DFT results

Hole transport in rhombohedral potassium metaniobate [#160] was studied in r2SCAN + spin-orbit coupling, where its thermopower at 300 K for a doping level of 1e+18 cm⁻³ equals 752 μV K⁻¹, its thermopower at 300 K for a doping level of 1e+19 cm⁻³ equals 554 μV K⁻¹, its thermopower at 300 K for a doping level of 1e+20 cm⁻³ equals 357 μV K⁻¹ and its thermopower at 300 K for a doping level of 1e+21 cm⁻³ equals 166 μV K⁻¹.
CdSe (cadmium(II) selenide) [#186] was studied in r2SCAN + spin-orbit coupling (remark: The undoped crystal's own electrons and holes change the coefficient by 10 μV/K or more up to 10¹⁸ per cm³ at 900 K, and the second set's often at heavier doping and lower temperature too. Those values hang on the gap, and on giving electrons and holes the same relaxation time. r2SCAN usually makes a gap too narrow. HSE06 gives these bands a gap of 1.43 eV), where its σ/τ (undoped, 600 K) equals 0.00026 ×10¹⁸ per Ω m s and its σ/τ (undoped, 900 K) equals 0.012 ×10¹⁸ per Ω m s.
Within r2SCAN+rVV10, KPu2Cl6 [#162] is found to have a site-projected magnetic moment of Pu of 5.10 μB.
Within r2SCAN, MoMn2Pt9 [P4/mmm] is found to have a mean Bader atomic volume of molybdenum of 12.1 Å3, a mean Bader atomic volume of manganese of 9.7 Å3 and a mean Bader atomic volume of platinum of 16.6 Å3.